DFT results

Au on Pd(100) at −2% strain, at 318 K and 0.05 ML/s by DFT (PBE) => migration barrier over a descending step 0.483 eV
silver deposited on the (100) surface of palladium at 355 K and 15 monolayers per second by VASP (PBE) => migration barrier over a descending step 0.469 eV, log₁₀ of the surface density of islands in 1/cm² 12.76, exposed seed area fraction after 1 ML of deposition 17.0 %, fraction exchanged into the seed 0.0 %
Cu(100) homoepitaxy under +2% strain at 355 K and a deposition rate of 0.1 ML/s by VASP (PBE) => migration barrier over a descending step 0.671 eV, log₁₀ of the surface density of islands in 1/cm² 12.57, exposed seed area fraction after 1 ML of deposition 25.4 %, fraction exchanged into the seed 0.0 %